Rb3Au7 in Cmmm
functional: phonons alone in r2SCAN, at 300 K
mean free path of electrons at 300 K in r2SCAN: 10.8 nm